At the r²SCAN level, La3AlTiS7 in P63 shows a m* of holes parallel to the (001) plane of 36 mₑ and a hole effective mass along [001] of 0.67 mₑ. According to r²SCAN, rhombohedral B6O in R-3m, No. 166 has a m* of holes parallel to the (001) plane of 0.68 mₑ and a hole effective mass along [001] of 0.38 mₑ. According to r²SCAN, rhombohedral SrBiIn2O6 in R3, No. 146 has a m* of holes parallel to the (001) plane of 7.8 mₑ and a hole effective mass along [001] of 7.0 mₑ. According to r²SCAN, orthorhombic AuP in Imma, No. 74 has a hole eff. mass (b direction) of 0.19 mₑ, a hole effective mass along [001] of 0.37 mₑ and a hole effective mass along the a axis of 3.4 mₑ. At the r2SCAN+rVV10 level, C6H6N2O8U in Pc shows a hole effective mass mh* at 22° from [001] of 6.0 mₑ and a hole effective mass at 22 degrees from the direction perpendicular to the bc plane of 20 mₑ. According to r²SCAN, tetragonal Th4CmO10 in I4/mmm, No. 139 has a m* of holes parallel to the (001) plane of 1.3 mₑ and a hole effective mass along [001] of 39 mₑ. At the r²SCAN level, tetragonal Pr2Zr2O5Se2 in I4/mmm, No. 139 shows a m* of holes parallel to the (001) plane of 0.42 mₑ. At the r²SCAN level, monoclinic Ta2O3(SeO3)2 in P21/c, No. 14 shows a mh* along [10−1] of 9.5 mₑ, a hole effective mass at 22 degrees from the direction perpendicular to the bc plane of 11 mₑ and a hole eff. mass (b direction) of 13 mₑ. According to r²SCAN, trigonal RaGaAlO4 in P321, No. 150 has a m* of holes parallel to the (001) plane of 22 mₑ and a hole effective mass along [001] of 3.4 mₑ. According to r2SCAN+rVV10, monoclinic AlSCl7 in Pc, No. 7 has a hole effective mass mh* at 4° from [001] of 2.8 mₑ, a hole eff. mass (b direction) of 11 mₑ and a hole effective mass at 4 degrees from the direction perpendicular to the bc plane of 14 mₑ. According to r2SCAN+rVV10, triclinic PdC10N2H8Cl4 in P-1, No. 2 has a hole eff. mass (3° from a) of 1.6 mₑ and a mh* (11° from b) of 15 mₑ. According to r2SCAN+rVV10, FrAu3S2 in P-3m1 has a m* of holes parallel to the (001) plane of 0.51 mₑ and a hole effective mass along [001] of 1.6 mₑ.